{"formula": "cubic Pb2MnTeO6", "sg": "Fm-3m", "xc": "r2SCAN+U", "dNN(Te–O) [Å]": 1.93, "dNN(Mn–O) [Å]": 2.12, "dNN(Pb–O) [Å]": 2.87}
{"formula": "Ca2Al3Sn", "sg": "R-3m", "xc": "r2SCAN", "C_abs/V of a small sphere in water (400–700 nm) [μm²/μm³]": 15, "C_abs/V of a small sphere in water (700–1350 nm) [μm²/μm³]": 4.4}
{"formula": "Im-3m Mo(111) on P-3m1 Ge2Sb2Te5(0001)", "xc": "r2SCAN+rVV10 with HSE06 band edges", "remark": "this method failed a lab check: a barrier's change between two metals on one substrate", "n-type barrier height [eV]": -0.219, "p-type barrier height [eV]": 0.552}
{"formula": "MoSi2-type Cr2Al", "xc": "MS2", "N(E) within ~0.2 eV of EF [states/eV per atom]": 0.700, "mean carrier speed at the Fermi energy [10⁵ m/s]": 3.340}
{"formula": "Al2GeO4(OH)2", "sg": "C2/c", "xc": "GW (G₀W₀@r2SCAN)", "theoretical band gap [eV]": 7.82}
{"formula": "Na2Tl2MnO6", "sg": "C2/m", "xc": "r2SCAN", "valence-band separation Ev1 − Ev2 within the VBM spin channel [eV]": 0.01}
{"formula": "rhombohedral CaY2Ir9", "sg": "R-3m", "xc": "r2SCAN", "N(EF) with SOC [per eV per atom]": 0.90, "binding energy per atom relative to free atoms (SOC included) [eV/atom]": 6.20}
{"formula": "hexagonal Li2Pd", "sg": "P6/mmm", "xc": "r2SCAN", "electron occupation of the 4d subshell per palladium atom": 9.6, "centre of gravity of the occupied Pd 4d states with respect to the Fermi energy [eV]": -2.66}
{"formula": "TiNiSi-type MnCoSi", "case": "V_Co^{×} center, Co-rich", "xc": "r2SCAN", "ΔEf without atomic relaxation [eV]": 2.03, "net moment change [μ_B]": -1.1}
{"formula": "hexagonal HgCu", "sg": "P-6m2", "xc": "PET-OMAD-S (machine-learned potential)", "frequency of the lowest Γ-point optical mode (negative values denote imaginary frequencies) [1/cm]": 86.00}
{"formula": "fcc gold", "xc": "PBEsol, Reuss's bound at 300 K, on the crystal relaxed again in that", "K0 [GPa]": 163, "measured": "bulk modulus = 173.5 GPa (fcc, 298 K)"}
{"formula": "o-hafnia", "sg": "Pca21", "case": "Y_Hf-Si_Hf pair", "xc": "HSE06", "remark": "the host may rearrange around Si_Hf–Y_Hf(+2); the host may rearrange around Y_Hf(+1)", "pair binding energy (Si_Hf^{•} + Y_Hf^{•} -> (Si_Hf-Y_Hf)^{••}, positive means attraction) [eV]": 0.46}